DFT results

Crystal; Space group; Method; Remark; Result
orthorhombic InBa2AsS5; Cmc21, No. 36; HSE06 with spin–orbit coupling; -; "undoped Seebeck coefficient (a, 900 K) -415 μV/K; undoped Seebeck coefficient (b, 900 K) -916 μV/K; undoped Seebeck coefficient (c, 900 K) 1003 μV/K"
orthorhombic SnAg2TeS2; Imm2, No. 44; r²SCAN with spin–orbit coupling; The undoped crystal's own electrons and holes change the coefficient by 10 μV/K or more up to 10¹⁹ per cm³ at 600 K and up to 10¹⁹ at 900 K, and the second set's often at heavier doping and lower temperature too. Those values, of which some even have their sign reversed, hang on the gap, and on giving electrons and holes the same relaxation time. r2SCAN usually makes a gap too narrow. HSE06 gives these bands a gap of 0.94 eV; "undoped Seebeck coefficient (c, 300 K) -459 μV/K; undoped Seebeck coefficient (c, 600 K) -219 μV/K; undoped Seebeck coefficient (c, 900 K) -143 μV/K"
tetragonal GaInZnSe4; I-4, No. 82; r²SCAN with spin–orbit coupling; -; "undoped Seebeck coefficient (a, 900 K) -586 μV/K; undoped Seebeck coefficient (c, 900 K) -587 μV/K"
orthorhombic ZrCuBiS4; Imma, No. 74; r²SCAN with spin–orbit coupling; The undoped crystal's own electrons and holes change the coefficient by 10 μV/K or more up to 10¹⁹ per cm³ at 600 K and up to 10²⁰ at 900 K, and the second set's often at heavier doping and lower temperature too. Those values, of which some even have their sign reversed, hang on the gap, and on giving electrons and holes the same relaxation time. r2SCAN usually makes a gap too narrow. HSE06 gives these bands a gap of 0.87 eV; "undoped Seebeck coefficient (a, 300 K) -288 μV/K; undoped Seebeck coefficient (a, 600 K) -224 μV/K; undoped Seebeck coefficient (a, 900 K) -236 μV/K; undoped Seebeck coefficient (b, 300 K) -329 μV/K; undoped Seebeck coefficient (b, 600 K) -203 μV/K; undoped Seebeck coefficient (b, 900 K) -185 μV/K"